Computed values

formula	space group	case	method	remark	result	observed
Co4Cu	R-3m	(0001) surface, 10.1 Å film	DFT (LDA)	-	work function 5.21 eV	-
monoclinic As2Se3	P21/c	temperature: 300	HSE06+D3	-	lattice thermal conductivity along c at 300 K by the Boltzmann equation in HSE06 3.47 W/(m K)	As2Se3 (amorphous): thermal conductivity = 0.24 W/(m K)
triclinic LiYMo2O8 (lithium yttrium molybdenum oxide)	No. 2	-	DFT (r2SCAN)	without LO-TO splitting	highest zone-center phonon frequency 979 cm⁻¹	-
monoclinic RbKCO3	No. 15	-	DFT (r2SCAN)	-	energy above hull 0.0 meV/atom; cohesive energy 4.86 eV/atom; density 3.12 g/cm³	-
orthorhombic BaCaGa4O8 (barium calcium gallium oxide)	No. 44	La_Ca defect, in the growth limit that most favours this defect	r²SCAN with HSE06 band edges	-	formation energy with Fermi level in mid gap -1.23 eV	-
La2RuCu2	C2/m	-	DFT (r2SCAN)	-	unscreened plasma energy of free electrons 2.55 eV; least unscreened plasma energy over polarisations 2.27 eV; lowest plasmon 11.04 eV; plasmonic quality −ε1/ε2 at 633 nm 0.00; sunlight absorbed by an opaque piece 42 %; daylight through a 10 nm film 21 %	-
cubic Mg2GeO4	No. 227	temperature: 300	DFT (r2SCAN)	-	lattice thermal conductivity along c at 300 K by the Boltzmann equation in r2SCAN 34.52 W/(m K); rise in the lattice thermal conductivity in r2SCAN at 300 K with one isotope of each element 4.4 %	-
CrVO4-type InVO4	-	-	revTPSS	-	formation energy -2.02 eV per atom	-
CaTiNiAs2	I-4m2	-	PET-OMat-S (machine-learned potential)	-	formation energy -0.82 eV per atom	-
cubic HfZrMoNi intermetallic	No. 216	-	DFT (r2SCAN)	-	reflectance (450 nm) 50 %; reflectance (550 nm) 53 %; reflectance (633 nm) 58 %; reflectance (650 nm) 60 %	-
rhombohedral Sc2CrHfS6 (scandium chromium hafnium sulfide)	No. 146	-	DFT (r2SCAN)	-	electron mass (in the ab plane) 2.9 m_e; electron mass (along c) 4.3 m_e	-
B (01-12) [R-3m] on top of BiVO4 (010) [C2/c]	-	-	r²SCAN+rVV10	-	work of separation 3.08 J/m²; shortest distance across 1.42 Å; interface dipole 0.0467 eV	-